DFT results

Task: estimate the r2SCAN result for LaPtGa2Si [I4mm].
Answer: n(La 5d) per atom summed over filled states 2.2, lanthanum 5d band centre (filled states only, Fermi level at zero) -2.79 eV, n(La 4f) per atom summed over filled states 0.2, lanthanum 4f band centre (filled states only, Fermi level at zero) -1.81 eV, n(Pt 5d) per atom summed over filled states 8.9 and platinum 5d band centre (filled states only, Fermi level at zero) -3.98 eV

Q: What does r²SCAN+rVV10 give for CaSc2Se4 [Fd-3m, no. 227]?
A: The energy separation ΔE to the next valence band is 0.00 eV.

Task: estimate the PET-OMat-S (machine-learned potential) result for FeCo3Ni2 [P2/m, no. 10] (remark: without LO-TO splitting).
Answer: ω_max(Γ) 278 1/cm

Task: estimate the HSE06 result for La3CuSnSe7 [P63] (-2.4% biaxial strain in the (0001) plane).
Answer: computed electronic band gap 2.04 eV

Task: estimate the r2SCAN result for Ba2InRhO6 [Fm-3m, no. 225].
Answer: Curie temperature 200 K, mean-field critical temperature 258 K, paramagnetic Curie temperature θ_p 258 K and magnon bandwidth 95 meV

Task: estimate the r2SCAN result for Ca5Pd2Ga [I4/mcm, no. 140].
Answer: principal EFG component V_zz at the Pd site -7.13 ×10²¹ V/m², Pd quadrupolar asymmetry parameter η_Q 0.04, unsigned quadrupole coupling constant (QCC) of Pd 114 MHz, maximum palladium nuclear quadrupole resonance (NQR) frequency 34.1 MHz, principal EFG component V_zz at the Ga site 0.68 ×10²¹ V/m² and Ga quadrupolar asymmetry parameter η_Q 0.00

Task: estimate the r²SCAN+rVV10 result for the Ta(110) [Im-3m]/NiFe2O4(100) [Imma] [spinel (110)] interface (remark: this method failed a lab check: work of separation).
Answer: separation work 4.00 J m-2

Q: What does PBEsol give for In2B2NAs3 [Amm2, no. 38] (at 3 GPa) (remark: doubtful)?
A: The mean density of states in a window of roughly ±0.2 eV centred on E_F is 0.462 states/eV per atom.

Q: What does r2SCAN give for LaYCo2 [Amm2, no. 38]?
A: The principal EFG component V_zz at the La site is 7.45 ×10²¹ V/m², the La quadrupolar asymmetry parameter η_Q is 0.43, the unsigned quadrupole coupling constant (QCC) of La is 37.1 MHz, the maximum lanthanum nuclear quadrupole resonance (NQR) frequency is 7.81 MHz, the principal EFG component V_zz at the Y site is 3.60 ×10²¹ V/m² and the Y quadrupolar asymmetry parameter η_Q is 0.50.

Task: estimate the r2SCAN result for Y2CuGaGe2 [Pmm2, no. 25].
Answer: elastic stiffness constant C11 144 GPa, elastic stiffness constant C12 38.8 GPa, elastic stiffness constant C13 36.3 GPa, elastic stiffness constant C22 203 GPa, elastic stiffness constant C23 73.1 GPa and elastic stiffness constant C33 212 GPa

Q: What does r²SCAN+rVV10 give for AgBSe2 [C2/c, no. 15]?
A: The n(Ag 4d) per atom summed over filled states is 9.9, the barycentre of the filled part of the Ag 4d band referenced to the valence band edge E_v is -3.98 eV, the n(B 2p) per atom summed over filled states is 2.3, the n(Se 4p) per atom summed over filled states is 4.3 and the barycentre of the filled part of the Se 4p band referenced to the valence band edge E_v is -3.61 eV.

Q: What does r²SCAN with HSE06 band edges give for Si on Sb's site in Bi2CuSbO6 [P21/c] (remark: further charges may be stable)?
A: The unpaired electron number in the q = 0 state is 1 and the unpaired electron number in the q = -1 state is 0.00.